Calculated properties

Q: What does r²SCAN give for ScTi2N2 (space group Immm)?
A: The average Bader volume of Sc is 10.9 Å3, the average Bader volume of Ti is 12.7 Å3 and the average Bader volume of N is 12.7 Å3.

Q: What does r²SCAN give for Ag₂Zn₃ (space group #166)?
A: The average Bader volume of Ag is 17.1 Å3 and the average Bader volume of Zn is 14.4 Å3.

Task: estimate the r²SCAN result for PaNiRh2 (space group P4/mmm).
Answer: average Bader volume of Pa 17.3 Å3, average Bader volume of Ni 12.4 Å3 and average Bader volume of Rh 16.4 Å3

Task: estimate the r²SCAN result for Rb₂Ge₄O₇ (space group #164).
Answer: average Bader volume of Rb 24.2 Å3, average Bader volume of Ge 15.4 Å3 and average Bader volume of O 16.2 Å3

Task: estimate the r²SCAN result for Sr₂Rh₂Ir (space group #71).
Answer: average Bader volume of Sr 18.7 Å3, average Bader volume of Rh 23.4 Å3 and average Bader volume of Ir 27.9 Å3

Task: estimate the r²SCAN result for Pd2PoO4 (space group I41/a).
Answer: average Bader volume of Pd 14.1 Å3, average Bader volume of Po 14.9 Å3 and average Bader volume of O 10.6 Å3

Q: What does r2SCAN+rVV10 give for Cs₂RbI₃ (space group #164)?
A: The average Bader volume of Cs is 42.2 Å3, the average Bader volume of Rb is 31.3 Å3 and the average Bader volume of I is 64.3 Å3.

Task: estimate the r²SCAN result for Co₂Rh₂Pt (space group #12).
Answer: average Bader volume of Co 10.3 Å3, average Bader volume of Rh 14.3 Å3 and average Bader volume of Pt 16.7 Å3

Task: estimate the r²SCAN result for SrNi₂Zn₂ (space group #70).
Answer: average Bader volume of Sr 18.8 Å3, average Bader volume of Ni 17.4 Å3 and average Bader volume of Zn 18.3 Å3

Task: estimate the r²SCAN result for ordered HfIn₀.₅Al₀.₅ (space group #123).
Answer: average Bader volume of Hf 18.1 Å3, average Bader volume of In 24.5 Å3 and average Bader volume of Al 19.3 Å3

Q: What does r²SCAN give for Y4ZrAs5 (space group I4/m)?
A: The average Bader volume of Y is 15.3 Å3, the average Bader volume of Zr is 15.3 Å3 and the average Bader volume of As is 31.9 Å3.

Q: What does r²SCAN give for La₂Cu₃AgSn₄ (space group #115)?
A: The average Bader volume of La is 23.8 Å3, the average Bader volume of Cu is 17.3 Å3, the average Bader volume of Ag is 21.4 Å3 and the average Bader volume of Sn is 25.3 Å3.